Simulation summary

As2S2Se (space group Pnnm) by PET-OMAD-S+D3(BJ) (machine-learned potential) (remark: doubtful) -> unit cell volume 201.0 Å³, number of atoms in the cell 10
monoclinic Bi2 Ge1 S5 (space group P21/c) by r2SCAN+rVV10 -> volume of the conventional unit cell 789.4 Å³, number of atoms in the cell 32
hexagonal Ga1 Lu2 O6 Sc1 (space group P-6m2) by DFT (LDA) -> cell volume (10 atoms) 121.3 Å³, volume per atom 12.13 Å³
orthorhombic Al3 Co1 Ti2 (space group Cmmm) by DFT (LDA) (remark: doubtful) -> unit cell volume (Z = 2) 167.9 Å³